DFT results

formula	space group	theory	result
B2 RuZr	-	GGA-PBE	cell volume V (Z = 1) 35.11 Å³; volume per atom 17.55 Å³
tetragonal Al2Pt2TaV	P-4m2, tetragonal	HISS	cell volume V 103.6 Å³; number of atoms in the cell 6
monoclinic CMg2N2O	C2/m, monoclinic	r2SCAN+rVV10	cell volume V (Z = 4) 242.6 Å³
orthorhombic AsBiCa2O6	Cmc21, orthorhombic	r2SCANh	cell volume V 585.2 Å³; number of formula units Z 4
cubic CdInRh2	Fm-3m, cubic	rMS-RPBEl	cell volume V 262.5 Å³; number of formula units Z 4; volume per atom 16.41 Å³
InB2N2P	Amm2	r2SCAN+rVV10	cell volume V 331.8 Å³; number of atoms in the cell 24
monoclinic HgO8Re2Sr	C2/m, monoclinic	r2SCAN+rVV10	cell volume V 527.8 Å³; number of atoms in the cell 24; volume per atom 21.99 Å³
D019 yttrium trialuminide	P63/mmc, hexagonal	PET-OMat (a learned potential that was trained on PBE), at its own relaxed structure and not DFT's	cell volume V 157.8 Å³; number of formula units Z 2